DFT results

Ce2I3Cl3 in P-6 was studied in r2SCAN+U, where its number of electrons in occupied 5d states per Ce atom equals 1.6, its number of electrons in occupied 4f states per Ce atom equals 1.2, its occupied Ce 4f band centre relative to the VBM equals -0.23 eV, its number of electrons in occupied 5p states per I atom equals 5.2, its occupied I 5p band centre relative to the VBM equals -1.49 eV and its number of electrons in occupied 3p states per Cl atom equals 5.4. Lu5Ir4Ge10 in P4/mbm was studied in r2SCAN, where its number of electrons in occupied 5d states per Lu atom equals 2.2, its mean energy of the filled lutetium 5d states measured from the Fermi level equals -3.36 eV, its number of electrons in occupied 4f states per Lu atom equals 14, its mean energy of the filled lutetium 4f states measured from the Fermi level equals -5.25 eV, its number of electrons in occupied 5d states per Ir atom equals 8.1 and its mean energy of the filled iridium 5d states measured from the Fermi level equals -3.45 eV. CaFeV(P2O7)2 in #1 was studied in r2SCAN+U, where its number of electrons in occupied 3d states per Fe atom equals 5.6, its occupied Fe 3d band centre relative to the VBM equals -7.40 eV, its number of electrons in occupied 3d states per V atom equals 3.0, its occupied V 3d band centre relative to the VBM equals -2.11 eV, its number of electrons in occupied 3p states per P atom equals 1.1 and its occupied P 3p band centre relative to the VBM equals -6.84 eV. Within r2SCAN, Ca2AgSi in Fm-3m is found to have a number of electrons in occupied 4d states per Ag atom of 9.9, a mean energy of the filled silver 4d states measured from the Fermi level of -4.87 eV, a number of electrons in occupied 3p states per Si atom of 4.1 and a mean energy of the filled silicon 3p states measured from the Fermi level of -1.45 eV. Ni3PtTe8 in #12 was studied in r2SCAN+rVV10, where its number of electrons in occupied 5p states per Te atom equals 4.2 and its mean energy of the filled tellurium 5p states measured from the Fermi level equals -3.68 eV. Within r2SCAN, MgPt9In2 in #123 is found to have a number of electrons in occupied 5d states per Pt atom of 9.0, a mean energy of the filled platinum 5d states measured from the Fermi level of -3.18 eV, a number of electrons in occupied 5s states per In atom of 1.2, a mean energy of the filled indium 5s states measured from the Fermi level of -6.35 eV, a number of electrons in occupied 5p states per In atom of 2.1 and a mean energy of the filled indium 5p states measured from the Fermi level of -4.74 eV. C11H8BrHgI2N3O in #12 was studied in r2SCAN+rVV10, where its number of electrons in occupied 2p states per N atom equals 3.4, its occupied N 2p band centre relative to the VBM equals -5.05 eV, its number of electrons in occupied 1s states per H atom equals 0.6, its occupied H 1s band centre relative to the VBM equals -6.21 eV, its number of electrons in occupied 5p states per I atom equals 5.5 and its occupied I 5p band centre relative to the VBM equals -1.68 eV. Within r2SCAN, K2ThF6 in #71 is found to have a number of electrons in occupied 2p states per F atom of 5.6 and an occupied F 2p band centre relative to the VBM of -0.97 eV. SrLaON in Pbcm was studied in r2SCAN, where its number of electrons in occupied 5d states per La atom equals 1.6, its occupied La 5d band centre relative to the VBM equals -2.03 eV, its number of electrons in occupied 4f states per La atom equals 0.2, its occupied La 4f band centre relative to the VBM equals -1.39 eV, its number of electrons in occupied 2p states per O atom equals 5.2 and its occupied O 2p band centre relative to the VBM equals -2.95 eV. V4InAlN2 in P-6m2 was studied in r2SCAN, where its number of electrons in occupied 3d states per V atom equals 3.8, its mean energy of the filled vanadium 3d states measured from the Fermi level equals -2.47 eV, its number of electrons in occupied 5s states per In atom equals 1.0, its mean energy of the filled indium 5s states measured from the Fermi level equals -6.53 eV, its number of electrons in occupied 5p states per In atom equals 2.3 and its mean energy of the filled indium 5p states measured from the Fermi level equals -4.01 eV. Within r2SCAN, Zr2FeIr3 in #166 is found to have a number of electrons in occupied 4d states per Zr atom of 3.0, a mean energy of the filled zirconium 4d states measured from the Fermi level of -2.81 eV, a number of electrons in occupied 3d states per Fe atom of 6.5, a mean energy of the filled iron 3d states measured from the Fermi level of -3.43 eV, a number of electrons in occupied 5d states per Ir atom of 7.9 and a mean energy of the filled iridium 5d states measured from the Fermi level of -3.49 eV. La2Rh4Sn3 in Cmce was studied in r2SCAN, where its number of electrons in occupied 5s states per Sn atom equals 1.3, its mean energy of the filled tin 5s states measured from the Fermi level equals -8.07 eV, its number of electrons in occupied 5p states per Sn atom equals 2.6 and its mean energy of the filled tin 5p states measured from the Fermi level equals -3.30 eV. Within r2SCAN, TiPd12Bi3 in #123 is found to have a number of electrons in occupied 3d states per Ti atom of 2.6, a mean energy of the filled titanium 3d states measured from the Fermi level of -2.80 eV, a number of electrons in occupied 4d states per Pd atom of 9.3, a mean energy of the filled palladium 4d states measured from the Fermi level of -3.04 eV, a number of electrons in occupied 6s states per Bi atom of 1.7 and a mean energy of the filled bismuth 6s states measured from the Fermi level of -11.51 eV. CaBr2·2H2O in #12 was studied in r2SCAN+rVV10, where its number of electrons in occupied 2p states per O atom equals 5.1, its occupied O 2p band centre relative to the VBM equals -4.03 eV, its number of electrons in occupied 1s states per H atom equals 0.4, its occupied H 1s band centre relative to the VBM equals -6.88 eV, its number of electrons in occupied 4p states per Br atom equals 5.7 and its occupied Br 4p band centre relative to the VBM equals -0.79 eV. Sr2CoWO6 (strontium cobalt tungstate) in #12 was studied in r2SCAN+U, where its number of electrons in occupied 3d states per Co atom equals 7.2, its occupied Co 3d band centre relative to the VBM equals -2.55 eV, its number of electrons in occupied 5d states per W atom equals 3.0, its occupied W 5d band centre relative to the VBM equals -5.00 eV, its number of electrons in occupied 2p states per O atom equals 5.1 and its occupied O 2p band centre relative to the VBM equals -3.01 eV. Y3Au4Ga4 in #71 was studied in r2SCAN, where its number of electrons in occupied 4p states per Ga atom equals 2.4 and its mean energy of the filled gallium 4p states measured from the Fermi level equals -3.17 eV. Na2Cu2TiSe4 in C2/m was studied in r2SCAN, where its number of electrons in occupied 3d states per Cu atom equals 9.7, its mean energy of the filled copper 3d states measured from the Fermi level equals -2.60 eV, its number of electrons in occupied 3d states per Ti atom equals 2.7, its mean energy of the filled titanium 3d states measured from the Fermi level equals -2.97 eV, its number of electrons in occupied 4p states per Se atom equals 4.9 and its mean energy of the filled selenium 4p states measured from the Fermi level equals -3.51 eV. Within r2SCAN+U+rVV10, CoTcO4Br in #2 is found to have a number of electrons in occupied 4p states per Br atom of 5.5 and an occupied Br 4p band centre relative to the VBM of -1.66 eV. La4BiSeS2 in P2/m was studied in r2SCAN+rVV10, where its number of electrons in occupied 5d states per La atom equals 2.1, its number of electrons in occupied 4f states per La atom equals 0.2, its mean energy of the filled lanthanum 4f states measured from the Fermi level equals -2.16 eV, its number of electrons in occupied 6s states per Bi atom equals 1.5, its mean energy of the filled bismuth 6s states measured from the Fermi level equals -10.80 eV and its number of electrons in occupied 6p states per Bi atom equals 3.6. Y2Sc4Ge3O2 in #139 was studied in r2SCAN, where its number of electrons in occupied 4p states per Ge atom equals 3.4, its mean energy of the filled germanium 4p states measured from the Fermi level equals -2.38 eV, its number of electrons in occupied 2p states per O atom equals 4.9 and its mean energy of the filled oxygen 2p states measured from the Fermi level equals -6.27 eV. Nb2VGe2 in P4/mbm was studied in r2SCAN, where its number of electrons in occupied 4d states per Nb atom equals 4.5, its mean energy of the filled niobium 4d states measured from the Fermi level equals -2.80 eV, its number of electrons in occupied 3d states per V atom equals 3.9, its mean energy of the filled vanadium 3d states measured from the Fermi level equals -1.86 eV, its number of electrons in occupied 4s states per Ge atom equals 1.2 and its mean energy of the filled germanium 4s states measured from the Fermi level equals -10.09 eV. Within r2SCAN+U, FeTiRuO6 in #163 is found to have a number of electrons in occupied 2p states per O atom of 4.9 and an occupied O 2p band centre relative to the VBM of -3.40 eV. Within r2SCAN+rVV10, LiBaScBr6 in #163 is found to have a number of electrons in occupied 5p states per Ba atom of 6.0, an occupied Ba 5p band centre relative to the VBM of -11.22 eV, a number of electrons in occupied 3d states per Sc atom of 1.5, a number of electrons in occupied 4p states per Br atom of 5.6 and an occupied Br 4p band centre relative to the VBM of -1.18 eV. Ca8Sn2Ge in C2/m was studied in r2SCAN, where its number of electrons in occupied 4p states per Ge atom equals 4.3 and its mean energy of the filled germanium 4p states measured from the Fermi level equals -1.86 eV.